DFT results

formula, space group, method, result
antifluorite diberyllium boride, -, RPBE, unit cell volume (Z = 4) 97.56 Å³
SiCO₄, C2, PBE, unit cell volume 316.7 Å³; number of formula units Z 4; volume per atom 13.20 Å³
CdPdAu₆, I4/mmm, rVV10, unit cell volume (Z = 2) 295.6 Å³; volume per atom 18.48 Å³
calcium thioaluminate (CaAl₂S₄), P-42m, HSE06, unit cell volume 174.7 Å³; number of formula units Z 1
Cu3Au-type Au₃Li, -, HSE06, unit cell volume 65.52 Å³; number of atoms in the cell 4; volume per atom 16.38 Å³
ordered K₀.₂₅Rb₀.₇₅CdCl₃, Im-3m, PBE, unit cell volume (40 atoms) 1166 Å³
Bi₂Te₂S, R-3m, PBE+D3(BJ), unit cell volume (hexagonal axes) 456.9 Å³; number of atoms in the cell 15
MgTi₅Mn₄, P4/mmm, r2SCAN, unit cell volume 147.7 Å³; number of formula units Z 1
HfMoSi4, P4/mmm, r2SCAN, unit cell volume (Z = 1) 87.50 Å³
wurtzite AlSb, P63mc, CHGNet 0.3.0 (machine-learned potential), unit cell volume (4 atoms) 119.9 Å³
V2AlN, P63/mmc, r2SCAN, unit cell volume (8 atoms) 91.82 Å³; volume per atom 11.48 Å³
ordered Cd₀.₇₅Mg₀.₂₅S₀.₅Se₀.₅, Cmmm, LDA, unit cell volume 321.0 Å³; number of atoms in the cell 16; volume per atom 20.06 Å³
Ta₃SbO₁₀, Pmm2, PBEsol, unit cell volume 193.4 Å³; number of formula units Z 1; volume per atom 13.82 Å³
ScWC₂, P6₃/mmc, PBEsol, unit cell volume (8 atoms) 87.17 Å³
Mg₃B₄, Immm, r2SCAN, unit cell volume 154.8 Å³; number of atoms in the cell 14
In5Al2As5P2, R3m, PET-MAD-S 1.6 (machine-learned potential), "unit cell volume (hexagonal axes, Z = 3) 1093 Å³; volume per atom 26.02 Å³"
dicesium chromate (Cs₂CrO₄), Pnma, HSE06+D3, unit cell volume (28 atoms) 576.8 Å³
CaSrBiAsO₆, R3, PBEsol, unit cell volume (hexagonal axes) 396.9 Å³; number of formula units Z 3
Ta₃MnRh₄, I4/mmm, PET-OMat-S (machine-learned potential), unit cell volume (Z = 2) 244.6 Å³; volume per atom 15.29 Å³
CoNi2, C2/m, PBEsol, unit cell volume 124.4 Å³; number of formula units Z 4
(NO₂)PF₆, C2/m, optB86b-vdW, unit cell volume (20 atoms) 244.8 Å³
Co₂ZnAl₃, P4/mmm, PET-OMat-S (machine-learned potential), unit cell volume (Z = 1) 77.20 Å³
Nb₂CrCo₉, P6₃mc, PBE, unit cell volume 292.6 Å³; number of formula units Z 2
YTaS₄, P2/m, rVV10, unit cell volume 139.8 Å³; number of atoms in the cell 6